According to PET-MAD-S 1.6 (machine-learned potential), Zr3Ir2RhAl3 (P-62m) has a unit cell volume (9 atoms) of 154.8 Å³.

According to PBEsol, Ca2SnSiO6 (C2/m) has a cell volume V of 214.4 Å³ and a number of formula units Z of 2.

According to PBEsol, WNbCN (Pm) has a unit-cell volume of 90.95 Å³, a number of atoms in the cell of 8 and a volume per atom of 11.37 Å³.

At the r2SCAN+D3 level, ZrIrSn (P-62c) shows a volume of the conventional unit cell of 341.1 Å³, a number of atoms in the cell of 18 and a volume per atom of 18.95 Å³.